Computed values

| Formula | Space group | Functional | Remark | Highest optical phonon frequency at Γ [cm^-1] |
|---|---|---|---|---|
| Nb3Co4Al intermetallic | P4/mmm | MACE-MPA-0 (machine-learned potential) | without LO-TO splitting | 370 |